KNaTa2O6 (R3) | BLYP | unit cell volume (hexagonal axes): 449.5 Å³ | number of atoms in the cell: 30 | volume per atom: 14.98 Å³
VIr2Ni2 (C2/m) | DFT-r2SCAN | unit cell volume (Z = 2): 124.9 Å³ | volume per atom: 12.49 Å³
Ni2MoWGe4Si4 (C222) | DFT-HSE06 | unit cell volume (24 atoms): 334.4 Å³ | volume per atom: 13.93 Å³
Ta2NbSe3 (R32) | DFT-HSE06 | unit cell volume (hexagonal axes, 18 atoms): 310.7 Å³ | volume per atom: 17.26 Å³
Mg2PbSnTe4 (Pmm2) | DFT-PBEsol | unit cell volume: 234.2 Å³ | number of atoms in the cell: 8
Ga2BAs2Sb (I-4m2) | DFT-PBEsol | unit cell volume (Z = 2): 253.5 Å³ | volume per atom: 21.13 Å³
cubic lead zirconate | DFT-PBE | unit cell volume: 73.27 Å³ | number of formula units Z: 1 | volume per atom: 14.65 Å³
Co3Ge4 (C2/m) | SevenNet-0 (machine-learned potential) | unit cell volume (Z = 2): 199.6 Å³ | volume per atom: 14.26 Å³
CdHgZnS3 (P3m1) | PET-MAD-S 1.6 (machine-learned potential) | unit cell volume: 141.6 Å³ | number of atoms in the cell: 6
Li2TcO3 (C2/m) | DFT-r2SCAN | unit cell volume (Z = 4): 207.4 Å³
C15 LaNi2 (Fd-3m) | DFT-PBEsol | unit cell volume: 378.4 Å³ | number of atoms in the cell: 24
Ta2Nb4C3N3 (P3m1) | r2SCAN+SOC | unit cell volume (12 atoms): 130.7 Å³
Ca3BN3 (Cmcm) | DFT-r2SCAN | unit cell volume: 376.6 Å³ | number of atoms in the cell: 28 | volume per atom: 13.45 Å³
Sc2PSb (P63/mmc) | optB88-vdW | unit cell volume: 175.4 Å³ | number of formula units Z: 2
NbMo2Cu (Ama2) | DFT-PBEsol | unit cell volume (Z = 4): 238.5 Å³
Ca8Cr7SbF40 (P-1) | r2SCAN+U | unit cell volume: 810.9 Å³ | number of formula units Z: 1
monoclinic thorium dicarbide | optB88-vdW | unit cell volume (Z = 4): 187.9 Å³
Sc5TiPt6 (Immm) | DFT-r2SCAN | unit cell volume: 419.8 Å³ | number of atoms in the cell: 24
Ca2ReMnH6 (Fm-3m) | DFT-r2SCAN | unit cell volume (Z = 4): 400.0 Å³
CsTm2Cu3Se5 (Cmcm) | r2SCAN+rVV10 | unit cell volume (44 atoms): 1005 Å³
MoGeSi (Pnma) | DFT-r2SCAN | unit cell volume: 178.6 Å³ | number of formula units Z: 4 | volume per atom: 14.88 Å³
VCu (Cmmm) | DFT-r2SCAN | unit cell volume: 100.1 Å³ | number of formula units Z: 4
Li7Fe4Co4As8 (Pmm2) | DFT-r2SCAN | unit cell volume: 358.8 Å³ | number of formula units Z: 1
Cu2WO4 (I41/a) | DFT-r2SCAN | unit cell volume (28 atoms): 590.0 Å³
La2CdAl7 (P4mm) | HISS | unit cell volume: 215.5 Å³ | number of formula units Z: 1
Pd3Au (I4/mmm) | DFT-r2SCAN | unit cell volume: 124.6 Å³ | number of formula units Z: 2
Na4Mn4PAs3 (P4mm) | SevenNet-l3i5 (machine-learned potential) (remark: doubtful: it relaxed to a cell whose proportions differ from the given one's by over 8%) | unit cell volume (12 atoms): 220.6 Å³
zinc-blende GaP (F-43m) | r2SCAN+rVV10 | unit cell volume: 160.7 Å³ | number of atoms in the cell: 8 | volume per atom: 20.09 Å³
Ge3Si (R3m) | Tersoff (force field) | unit cell volume (hexagonal axes): 263.2 Å³ | number of formula units Z: 3 | volume per atom: 21.94 Å³
WMoN2 (P3m1) | DFT-r2SCAN | unit cell volume: 46.79 Å³ | number of formula units Z: 1
La2RuGaSb (P4/mmm) | DFT-PBEsol | unit cell volume: 135.6 Å³ | number of formula units Z: 1
CaCo5 (P6/mmm) | DFT-PBEsol | unit cell volume: 79.61 Å³ | number of formula units Z: 1 | volume per atom: 13.27 Å³